Simulation summary

DFT-r2SCAN run on orthorhombic Fe2ZrGeC (space group Cmcm, #63) finished: Fermi-level density of states = 0.30 per eV per atom
DFT-r2SCAN run on orthorhombic AlAu8Ti2 (space group Immm, #71) finished: Fermi-level density of states = 0.48 per eV per atom
r2SCAN+rVV10 run on GaTh4Se3 (space group Pm-3m) finished: Fermi-level density of states = 0.77 per eV per atom
DFT-r2SCAN run on ZrTaIr2 (space group Amm2) finished: Fermi-level density of states = 0.56 per eV per atom
DFT-r2SCAN run on MnPt5 (space group C2/m) finished: Fermi-level density of states = 1.05 per eV per atom
DFT-r2SCAN run on Sc2Rh5BeB2 (space group P4/mbm) finished: Fermi-level density of states = 0.39 per eV per atom
DFT-r2SCAN run on tetragonal Sn4Pt3NiSr2 (space group P-4m2, #115) finished: Fermi-level density of states = 0.46 per eV per atom
DFT-r2SCAN run on monoclinic In2Pd4Ba3 (space group C2/m, #12) finished: Fermi-level density of states = 0.43 per eV per atom
DFT-r2SCAN run on Sr2RhTiO6 (space group C2/m) finished: Fermi-level density of states = 0.29 per eV per atom
DFT-r2SCAN run on orthorhombic V2TiC (space group Cmcm, #63) finished: Fermi-level density of states = 0.69 per eV per atom
DFT-r2SCAN run on rhombohedral Ti3CuS6 (space group R-3, #148) finished: Fermi-level density of states = 0.39 per eV per atom
DFT-r2SCAN run on Sc4NiGe3 (space group Pmm2) finished: Fermi-level density of states = 0.69 per eV per atom